Simulation summary

## MnSnN₂ (I4̄2d), cell parameters taken from ZnSnN₂
DFT (r2SCAN) results
mean nearest-neighbor separation: 2.055 Å
⟨d_NN⟩ (Mn site, 4-fold coordination): 2.073 Å